First-principles data

[r²SCAN+rVV10] La₄ZrAs₅ (I4, #79): imaginary dielectric function ε2 (interband only) at 0.5 eV = 7.5, imaginary dielectric function ε2 (interband only) at 0.75 eV = 2.4, imaginary dielectric function ε2 (interband only) at 1 eV = 1.1, imaginary dielectric function ε2 (interband only) at 1.25 eV = 4.0, imaginary dielectric function ε2 (interband only) at 1.5 eV = 8.2, imaginary dielectric function ε2 (interband only) at 2 eV = 11